## Sc$_2$SeS (R3m)
r²SCAN results
mass per unit volume: 4.38 g/cc
energy above the convex hull of competing phases: 39 meV/atom
N(E$_F$): 0.14 per eV per atom

## HfNiAs2 (Pnma)
r2SCAN+rVV10 results
mass per unit volume: 9.44 g/cc
energy above the convex hull of competing phases: 91 meV/atom
cohesive energy per atom: 5.11 eV/atom
N(E$_F$): 0.28 per eV per atom

## RbCuPdF5 (Imma)
r²SCAN results
mass per unit volume: 4.69 g/cc

## SnHg$_5$S$_3$Te$_3$ (Cm)
PBEsol results
mass per unit volume: 9.072 g/cc
average nearest-neighbour interatomic distance: 2.764 Å
unit-cell edge length a: 21.30 Å
length of lattice vector b: 4.042 Å
length of lattice vector c: 7.224 Å
conventional unit cell angle β: 109.6 °